Computed values

V14OsSb (space group Pm-3m) by PBEsol -> formation energy per atom -0.12 eV/atom
LaMg5P4 (space group P-3m1) by r²SCAN -> calculated density 3.05 g/cm³, E_hull (compound itself excluded from the hull) 14 meV atom⁻¹, cohesion energy 3.57 eV/atom, density of states at the Fermi level 0.15 per eV per atom
Ca2CrRuO6 (space group P21/c) by HSE06 -> E_g (HSE06) 1.86 eV
NaPb3 (space group Pm-3m) by PBEsol -> bulk modulus 39 GPa